First-principles data

formula & space group & theory & unit cell volume (Z = 1) [Å³] & volume per atom [Å³] \\
\hline
trigonal As2Se3 & P-3m1 & rev-vdW-DF2 & 120.6 & 24.13 \\